Calculated properties

PBEsol+DMFT predicts that Ru2Bi3ScO9 (C2/m) (external pressure of 5 GPa) has an electronic heat capacity coefficient γ of 47.38 mJ/(mol K²).

PBEsol+DMFT predicts that NbTa2CN2 (Pm) (+4.5% [100]/[010] shear strain) has an electronic heat capacity coefficient γ of 3.246 mJ/(mol K²).

PBEsol+DMFT gives Zn3Mo (Pmm2) (with the lattice vectors of MoPd3) an electronic heat capacity coefficient γ of 4.408 mJ/(mol K²).

PBEsol+DMFT predicts that NbPt3 (Pm-3m) has an electronic heat capacity coefficient γ of 17.720 mJ/(mol K²).

PBEsol+DMFT gives Ni5CoS8 (F-43m) (+0.8% [110] uniaxial strain) an electronic heat capacity coefficient γ of 22.89 mJ/(mol K²).

PBEsol+DMFT gives MoTa3 (P2/m) an electronic heat capacity coefficient γ of 9.920 mJ/(mol K²).

PBEsol+DMFT predicts that TiZrGeSi3 (C2) has an electronic heat capacity coefficient γ of 5.436 mJ/(mol K²).

PBEsol+DMFT gives Nb2VC3 (P4/mmm) an electronic heat capacity coefficient γ of 8.208 mJ/(mol K²).

PBEsol+DMFT predicts that PdPt4Ni3 (I4/mmm) has an electronic heat capacity coefficient γ of 50.400 mJ/(mol K²).

PBEsol+DMFT gives SnNi2Y2 (P2/m) an electronic heat capacity coefficient γ of 8.275 mJ/(mol K²).

PBEsol+DMFT predicts that Ni3Co5 (Cmmm) (under uniaxial strain of +2.25% in the [100] direction, other dimensions fixed) has an electronic heat capacity coefficient γ of 180.32 mJ/(mol K²).

PBEsol+DMFT gives TiCo2PtAl2 (Amm2) (on the lattice of TiCo2NiAl2) an electronic heat capacity coefficient γ of 14.838 mJ/(mol K²).